DFT results

[r2SCAN] TiTaC2 in P63/mmc, interstitial H (remark: in a cell of 24 atoms): binding energy of a single interstitial H atom = -0.68 eV, effective volume of one added hydrogen atom = 2.4 Å^3
[r2SCAN] cubic Ca4P6N12S in I-43m: linear pressure coefficient of Eg = 31.3 meV/GPa, theoretical hydrostatic deformation potential of the gap (dE_g/dlnV) = -4.64 eV, theoretical hydrostatic deformation potential of the lowest direct gap (dE/d ln V) = -5.50 eV, hydrostatic bulk modulus = 148 GPa
[r2SCAN] monoclinic FeCo4Ga in C2/m, dilute Ta impurity: Ta solution enthalpy = -0.13 eV, tantalum solution energy E_sol at saturation = 0.83 eV, ΔV per Ta atom = 5.0 Å^3
[PBEsol] orthorhombic Ba2Si(010) surface in Pnma, 7.9 Å film: γ_surf = 0.55 J/m^2
[HSE06 with r²SCAN's spin-orbit shift] PdS2 on MoTe2: theoretical band gap of MoTe2 = 1.37 eV, theoretical band gap of PdS2 = 2.21 eV
[r²SCAN+rVV10] trigonal HfW2O8 in P-3m1: atomisation energy per atom including spin-orbit effects = 6.77 eV atom⁻¹
[r²SCAN+SOC] monoclinic Ag2HgGeTe2Se2 in C2, conduction electrons (remark: The undoped crystal's own electrons and holes change the coefficient by 10 μV/K or more up to 10¹⁸ per cm³ at 600 K and up to 10¹⁹ at 900 K, and the second set's often at heavier doping and lower temperature too. Those values hang on the gap, and on giving electrons and holes the same relaxation time. r2SCAN usually makes a gap too narrow. HSE06 gives these bands a gap of 0.46 eV): absolute Seebeck coefficient S(T = 900 K) at doping level N = 1e+18 cm⁻³ = -127 uV/K, absolute Seebeck coefficient S(T = 900 K) at doping level N = 1e+19 cm⁻³ = -174 uV/K, absolute Seebeck coefficient S(T = 900 K) at doping level N = 1e+20 cm⁻³ = -161 uV/K
[r²SCAN+U] monoclinic Mn9TiO20 in C2/m: mean atoms-in-molecules (AIM) basin volume for Mn = 6.8 Å^3, mean atoms-in-molecules (AIM) basin volume for Ti = 6.8 Å^3, mean atoms-in-molecules (AIM) basin volume for O = 13.2 Å^3
[r²SCAN+SOC] ReO3-type WO3 (remark: The undoped crystal's own electrons and holes change the coefficient by 10 μV/K or more up to 10¹⁸ per cm³ at 600 K and up to 10²⁰ at 900 K, and the second set's often at heavier doping and lower temperature too. Those values, of which some even have their sign reversed, hang on the gap, and on giving electrons and holes the same relaxation time. r2SCAN usually makes a gap too narrow. HSE06 gives these bands a gap of 1.51 eV): intrinsic thermopower at 600 K with a scattering rate proportional to the density of states = -593 uV/K, intrinsic thermopower at 900 K with a scattering rate proportional to the density of states = -406 uV/K
[r²SCAN+U] orthorhombic Ni2NbBO6 in Pnma: ΔE_hull = 0.0 meV per atom, calculated density = 5.38 g cm⁻³
[r2SCAN] rhombohedral CaCu4Ge2 in R-3m: modulus of rigidity (G) = 38.4 GPa, Young modulus = 101 GPa, lateral contraction ratio ν = 0.31, calculated density = 6.52 g cm⁻³, hydrostatic bulk modulus = 85.7 GPa, AU = 2.5
[r2SCAN] clinosafflorite (CoAs2), small hole polaron (remark: no self-trapped carrier was found): polaron binding energy = 0.00 eV